Calculated properties

trigonal CsF6HgNa (#149)
functional: HISS+SOC
remark: doubtful
computed smallest direct gap: 1.420 eV

orthorhombic AuF6Sr2 (#64)
functional: r2SCAN
energy above hull: 40 meV/atom
cohesive energy: 4.53 eV/atom
density: 5.60 g/cm³
formation energy with spin-orbit coupling: -3.166 eV/atom

trigonal Al2Co2Ge (#164)
functional: PBEsol+DMFT
largest lasting moment of a d shell in the paramagnet: 0.125 μB
largest instantaneous moment of a d shell: 1.331 μB
mass enhancement of the quasiparticles: 1.298

trigonal AgB2CuF8 (#164), free carriers (electrons)
functional: HSE06 with spin–orbit coupling
highest power factor over relaxation time (300 K): 3.4 ×10¹⁰ W/(m K² s)
highest power factor over relaxation time (600 K): 9.5 ×10¹⁰ W/(m K² s)
highest power factor over relaxation time (900 K): 17 ×10¹⁰ W/(m K² s)

monoclinic AgCuGeSe3 (#9)
functional: HSE06 with spin–orbit coupling
undoped carriers of each sign (300 K): 1.3e+15 per cm³
undoped carriers of each sign (600 K): 2.5e+17 per cm³
undoped carriers of each sign (900 K): 2.2e+18 per cm³

cubic MgNb3O12Sr4 (#229)
functional: r2SCAN
reflectance (450 nm): 13 %
reflectance (550 nm): 11 %
reflectance (633 nm): 9 %
reflectance (650 nm): 8 %

trigonal Hf3S2Se6V (#156)
functional: rev-vdW-DF2
net magnetic moment: 0.09 μB/atom

triclinic Cl4LiNi (#2)
functional: r²SCAN+U+rVV10
nearest neighbours (Ni–Cl): 2.23 Å
nearest neighbours (Li–Cl): 2.45 Å

monoclinic Ba5In4Mg4 (#12)
functional: PBEsol
remark: doubtful: it relaxed to a cell whose proportions differ from the given one's by over 8%
elastic constant C33: 46.12 GPa
elastic constant C44: 16.78 GPa
Poisson's ratio (Hill average): 0.370

tetragonal CuGa5Mg4 (#79)
functional: r2SCAN
volume: 19.2 Å³/atom

tetragonal MgO6Ru2 (#136)
functional: r2SCAN
rms displacement at 298 K (Mg, c): 0.061 Å
rms displacement at 298 K (Mg, perpendicular to c): 0.075 Å
rms displacement at 298 K (Ru, c): 0.047 Å
rms displacement at 298 K (Ru, perpendicular to c): 0.054 Å
rms displacement at 298 K (O, c): 0.065 Å
rms displacement at 298 K (O, perpendicular to c): 0.075 Å

tetragonal Ca2GaOY (#123)
functional: r2SCAN
formation energy: -1.56 eV/atom

rhombohedral Al3Pd4 (#148)
functional: r2SCAN
mean Bader charge (Pd): -1.36 e
mean Bader charge (Al): 1.81 e

hexagonal GaHfRh (#189)
functional: r2SCAN
volume: 16.5 Å³/atom

orthorhombic S5SiSr2Zn (#61)
functional: r²SCAN+rVV10
net magnetic moment: 0.00 μB/atom

orthorhombic AgCu3K4 (#25)
functional: PET-OMAD-S (machine-learned potential)
bulk modulus: 14 GPa